Simulation summary

With PBEsol, we obtain for Hf3CN2 [I4/mmm] a cell volume of 140.3 Å³ and a number of atoms in the cell of 12.